{"compound": "MgTe2O5", "space_group": "Pbcn, orthorhombic", "system": "temp. 300 K", "method": "r²SCAN", "frequency below which heat is carried (50%) [cm-1]": 44, "frequency below which heat is carried (90%) [cm-1]": 179}
{"compound": "Ca3NF3", "space_group": "Pm-3m, cubic", "system": "temp. 300 K", "method": "r²SCAN", "frequency below which heat is carried (50%) [cm-1]": 88, "frequency below which heat is carried (90%) [cm-1]": 211}